Calculated properties

[r²SCAN with HSE06 band edges] Cd2OSe (space group I-42d), O vacancy (remark: further charges may be stable): ε(0/2+) − Ev = 0.76 eV, Ec − ε(0/2+) = 0.08 eV
[r2SCAN] skutterudite LaRu4As12: La phonon band center = 76 cm⁻¹, Ru phonon band center = 199 cm⁻¹, As phonon band center = 189 cm⁻¹
[r2SCAN] CaPd5P (space group P4/mmm, #123): CIE 1976 lightness = 80, CIE a* = -2, CIELAB b* = 6, metric chroma C*ab = 7
[r²SCAN+rVV10] film of silicon(111) on ScAl3N4(010) [wurtzite (11-20)]: d_min (film–substrate) = 1.78 angstrom, interfacial dipole = 1.98 eV